{"formula": "VRu2P", "sg": "Cmcm", "xc": "r2SCAN meta-GGA", "largest spin moment within a sphere [μB]": 1.06}
{"formula": "Sc4CoPdCu2", "sg": "R-3m", "xc": "r2SCAN meta-GGA", "largest spin moment within a sphere [μB]": 1.38}